Calculated properties

Formula & Space group & Functional & Result \\
\hline
CuAl5 & Pmmm & DFT (PBEsol) & conventional cell volume (6 atoms) 91.42 Å³ \\
Ag₂Pd₂Al₃ & Imm2 & r2SCAN+D3(BJ) & conventional cell volume (Z = 2) 212.0 Å³; volume per atom 15.14 Å³ \\
zinc-blende GaSb & F-43m & optB88-vdW & conventional cell volume 243.9 Å³; number of atoms in the cell 8 \\
Pd₁₅AgSn₄ & P4/mmm & HSE06 hybrid DFT & conventional cell volume 318.2 Å³; number of atoms in the cell 20 \\
GdPd₆Sn & Fm-3m & r2SCAN meta-GGA & conventional cell volume (32 atoms) 533.4 Å³; volume per atom 16.67 Å³ \\
LiPd₂Pb & Fm-3m & r2SCAN meta-GGA & conventional cell volume (16 atoms) 266.1 Å³ \\
Hf₂C & P-3m1 & r2SCAN meta-GGA & conventional cell volume 49.39 Å³; number of formula units Z 1 \\
Zn₂TiMoN₄ & P6₃mc & r2SCAN meta-GGA & conventional cell volume (Z = 2) 168.6 Å³ \\
ScZr₇ & P-6m2 & r2SCAN meta-GGA & conventional cell volume 188.2 Å³; number of atoms in the cell 8 \\
TiSiGe & Fdd2 & DFT (PBEsol) & conventional cell volume (24 atoms) 352.0 Å³; volume per atom 14.67 Å³ \\
TaMo & Amm2 & DFT (PBEsol) & conventional cell volume (Z = 8) 261.3 Å³; volume per atom 16.33 Å³ \\
Ti₂NS₂ & P-3m1 & r2SCAN meta-GGA & conventional cell volume 76.25 Å³; number of atoms in the cell 5 \\
beta-NbON & - & HSE06 hybrid DFT & conventional cell volume (Z = 4) 126.7 Å³ \\
KCdAs & P4/nmm & DFT-LDA & conventional cell volume (6 atoms) 152.6 Å³ \\
SnGeSeTe & R3m & MACE-MPA-0 (machine-learned potential) & conventional cell volume (hexagonal axes) 343.6 Å³; number of formula units Z 3 \\
PoSbBr & P3m1 & r2SCAN+D3(BJ) & conventional cell volume (3 atoms) 101.3 Å³; volume per atom 33.76 Å³ \\
Mg2ZnTe3O12 & P2/c & HSE06 hybrid DFT & conventional cell volume (Z = 2) 398.2 Å³; volume per atom 11.06 Å³ \\
AlB₂N₂P & Imm2 & r2SCAN meta-GGA & conventional cell volume (Z = 2) 107.9 Å³ \\
SnV₃O₇ & P2₁/m & PBE+U & conventional cell volume (22 atoms) 269.3 Å³ \\
CoNi3Ge3Sb9 & R-3 & r2SCAN meta-GGA & conventional cell volume (hexagonal axes, 96 atoms) 2124 Å³ \\
CuIrSiS₄ & Imma & r2SCAN meta-GGA & conventional cell volume 465.4 Å³; number of formula units Z 4; volume per atom 16.62 Å³ \\
Li4YF7 & F-43m & DFT (PBE) & conventional cell volume (48 atoms) 668.2 Å³ \\
LiPbF₃ & Pnma & HSE06 hybrid DFT & conventional cell volume (Z = 4) 252.4 Å³ \\
Sc₃PtAu₂ & P4/mmm & r2SCAN meta-GGA & conventional cell volume 112.9 Å³; number of atoms in the cell 6 \\